Calculated properties

[r2SCAN+U+rVV10] cesium potassium cobalt bromide Cs3KCo2Br8 (space group P-3m1, no. 164): m_e* (∥ ab) = 23 m0, electron effective mass m_e* along the c direction = 27 m0
[r²SCAN] YSr2SbO6 (space group R-3, no. 148): m_e* (∥ ab) = 0.45 m0, electron effective mass m_e* along the c direction = 0.42 m0
[r2SCAN+U] BaLa4Cr4TiO15 (space group Cmmm): electron effective mass m_e* along the c direction = 1.3 m0
[r²SCAN] YBiIrO6 (space group P-31c): m_e* (∥ ab) = 2.1 m0, electron effective mass m_e* along the c direction = 3.2 m0
[r²SCAN] SrCaRu2O8 (space group P-3m1): m_e* (∥ ab) = 4.8 m0, electron effective mass m_e* along the c direction = 23 m0
[r²SCAN] Cs2PdC2 (space group P-3m1): m_e* (∥ ab) = 1.2 m0, electron effective mass m_e* along the c direction = 0.26 m0
[r²SCAN] sodium lithium copper hydride NaLi2CuH4 (space group I-42m, no. 121): m_e* (∥ ab) = 0.59 m0, electron effective mass m_e* along the c direction = 0.43 m0
[r2SCAN+rVV10] potassium copper plutonium bromide KCuPuBr5 (space group C2/c, no. 15): electron effective mass m_e* along the c direction = 15 m0, electron m* (∥ b) = 23 m0, conduction-band effective mass along the bc-plane normal = 35 m0
[r²SCAN] K2YCO7P (space group P21/m, no. 11): electron effective mass at 5° from the normal to the bc plane = 0.57 m0, m_e* perpendicular to that axis = 0.64 m0
[r2SCAN+rVV10] strontium aluminum arsenide Sr3Al2As4 (space group Pnnm, no. 58): electron effective mass m_e* along the c direction = 0.13 m0, electron m* (∥ a) = 1.6 m0, electron m* (∥ b) = 1.7 m0
[r2SCAN+rVV10] barium gallium antimonide Ba3GaSb3 (space group Cmce, no. 64): electron effective mass m_e* along the c direction = 0.42 m0, electron m* (∥ a) = 0.53 m0, electron m* (∥ b) = 0.67 m0
[r2SCAN+U] MnLiAs2O7 (space group P1, no. 1): electron effective mass m_e* at 2° to [110] = 0.51 m0, electron effective mass m_e* at 7° to [1−10] = 6.4 m0